- CaFeAs2O7 (space group P21/c): r²SCAN+U volume of the unit cell (44 atoms) 594.4 Å³
- BeCd2SeTe2 (space group Imm2): PET-MAD-S 1.6+D3(BJ) (machine-learned potential) cell volume (12 atoms) 335.0 Å³
- ScRbCl$_{3}$ (space group P6$_{3}$/mmc): r²SCAN+rVV10 unit cell volume 262.3 Å³, number of formula units Z 2
- ZrMoPt4Si6 (space group Pm): PBEsol cell volume V (12 atoms) 182.7 Å³
- WBaN$_{3}$ (space group P1): r²SCAN cell volume V (Z = 2) 169.5 Å³
- ZrSi$_{5}$C$_{3}$Ge$_{3}$ (space group P3m1): PBEsol unit cell volume (Z = 1) 176.1 Å³
- Nb$_{2}$Cd$_{2}$O$_{7}$ (space group C2/m): SevenNet-0 (machine-learned potential) volume of the unit cell 358.3 Å³, number of formula units Z 2
- AgCu2Sn4 (space group C2/m): PBEsol unit cell volume 288.2 Å³, number of atoms in the cell 14
- TaSTe (space group P$\bar{6}$m2): r²SCAN+rVV10 unit cell volume 138.6 Å³, number of formula units Z 2, volume per atom 23.10 Å³
- Ni$_{4}$Ti$_{4}$SiGe$_{3}$ (space group Pm): PBE unit cell volume (12 atoms) 166.1 Å³
- TlCr5Se8 (space group C2/m): MS2 unit cell volume (28 atoms) 588.3 Å³
- CdPd$_{6}$Ca (space group Pmma): r²SCAN conventional cell volume (Z = 2) 263.5 Å³
- KB2C4 (space group Amm2): r²SCAN cell volume 191.1 Å³, number of formula units Z 2
- NiTa$_{4}$S$_{8}$ (space group P$\bar{3}$m1): PBE+D3(BJ) volume of the unit cell (13 atoms) 222.5 Å³
- Ti2GeSi (space group C222): PET-MAD-S 1.6 (machine-learned potential) unit cell volume (8 atoms) 130.7 Å³, volume per atom 16.34 Å³
- ScGa$_{3}$O$_{6}$ (space group Cm): PBEsol unit cell volume 223.4 Å³, number of formula units Z 2
- antiferroelectric KCN: HSE06 unit-cell volume 138.8 Å³, number of atoms in the cell 6
- Pb2GeSn (space group P3m1): HSE03 unit cell volume 282.4 Å³, number of formula units Z 2
- CeScPt4 (space group F-43m): r²SCAN unit cell volume (24 atoms) 442.3 Å³
- Rh$_{3}$B (space group Pnma): r²SCAN unit cell volume 190.7 Å³, number of formula units Z 4
- HgZn3S2Se2 (space group Pmm2): PET-OMat-S (machine-learned potential) unit cell volume (8 atoms) 187.6 Å³, volume per atom 23.45 Å³
- GaSbO$_{4}$ (space group P2$_{1}$/c): AM05 cell volume V (12 atoms) 131.5 Å³
- ZnSrBaAs$_{2}$ (space group P3m1): PBE cell volume V 153.1 Å³, number of formula units Z 1, volume per atom 30.63 Å³
- SiC (space group P63/mmc): PBE+D3(BJ) conventional cell volume 33.21 Å³, number of formula units Z 2